First-principles data

crystal	space group	method	shear modulus (Hill average) [GPa]	Young's modulus (Hill average) [GPa]	Poisson's ratio (Hill average)	longitudinal speed of sound in a polycrystal [km/s]	transverse speed of sound in a polycrystal [km/s]	elastic Debye temperature [K]
Ru-Co-Mn-Ni compound Ru4Co2MnNi	#38	PET-OMat-S (machine-learned potential)	125.6	316.6	0.261	5.986	3.406	489.8
lanthanum gold gallium oxide LaAu2GaO4	#12	SevenNet-l3i5 (machine-learned potential)	26.26	72.42	0.379	3.965	1.749	232.7